First-principles data

Crystal & Space group & Functional & Result \\
\hline
KNb(BO3)2 & R-3 & r2SCAN meta-GGA & conventional cell volume (hexagonal axes, Z = 3) 375.9 Å³ \\
AgScTe$_2$ & P-4m2 & r²SCAN+D3(BJ) & conventional cell volume 124.0 Å³; number of atoms in the cell 4 \\